Calculated properties

Within r²SCAN+rVV10, SnP [I4mm] is found to have a volume of 22.1 Å³ per atom.
SmZnPO [R-3m] (at 300 K) was studied in r2SCAN, where its lattice thermal conductivity (a) equals 11 W/(m K), its lattice thermal conductivity (b) equals 11 W/(m K) and its lattice thermal conductivity (c) equals 5.8 W/(m K).
Au₃Ba₂InZn₄ [P4̄m2] was studied in r2SCAN, where its reflectance (450 nm) equals 59 %, its reflectance (550 nm) equals 64 %, its reflectance (633 nm) equals 67 % and its reflectance (650 nm) equals 66 %.
HfN₄Sc₄ [I4/m] was studied in r2SCAN, where its shear modulus equals 127 GPa, its Young's modulus equals 308 GPa, its Poisson ratio equals 0.21, its density equals 5.97 g/cm³, its hydrostatic bulk modulus equals 179 GPa and its universal anisotropy index equals 0.03.
BaO₁₂P₂W₂ [P2₁/c] was studied in r2SCAN, where its mean Bader basin volume (Ba) equals 24.3 Å³, its mean Bader basin volume (W) equals 9.2 Å³, its mean Bader basin volume (P) equals 2.7 Å³ and its mean Bader basin volume (O) equals 15.0 Å³.
TiMoGe [Pmmn] was studied in r2SCAN, where its permittivity at 633 nm (ε1) equals 4.3 and its permittivity at 633 nm (ε2) equals 24.
C₆H₁₆F₆N₂OTi [P1̄] was studied in r²SCAN+rVV10, where its energy above hull equals 117 meV/atom, its cohesive energy equals 4.34 eV/atom and its density equals 1.90 g/cm³.
Within r²SCAN shifted to the HSE06 gap, Li₂Se₄SiZn [I4̄] is found to have a refractive index at long wavelengths of 2.27, an electronic permittivity of 5.14, a refractive index at 589 nm of 2.37, a birefringence at long wavelengths of 0.019, a birefringence at 589 nm of 0.030 and a Abbe number of 16.